With DFT (r2SCAN), we obtain for Co1 Ge4 Ni3 Y2 (P$\bar{4}$m2) a hull distance of 0.0 meV per atom, an E$_{coh}$ of 4.92 eV per atom, a DOS at E$_F$ of 0.46 per eV per atom, a bare linear specific-heat coefficient γ$_b$ of 10.8 mJ/(mol K²) and a ρ of 7.41 g/cc.
Calculations on UNp2Pu3N6 (C2/m) with DFT (r2SCAN) yield a hull distance of 0.0 meV per atom, an E$_{coh}$ of 5.98 eV per atom, a DOS at E$_F$ of 0.63 per eV per atom, a bare linear specific-heat coefficient γ$_b$ of 17.8 mJ/(mol K²), a ρ of 13.97 g/cc and a SOC-corrected formation energy of -1.613 eV per atom.